{"compound": "Al₂SiTe", "space_group": "I-42d", "system": "+0.75% shear strain between [001] and [100]", "method": "HSE06", "calculated smallest direct gap [eV]": 1.586, "energy relative to the unstrained cell [meV/atom]": 0.190, "shear stress [GPa]": 0.308}
{"compound": "GaAl3N2P2", "space_group": "P3m1", "system": "+4.5% biaxial strain in the (0001) plane", "method": "mBJ", "calculated smallest direct gap [eV]": 0.560}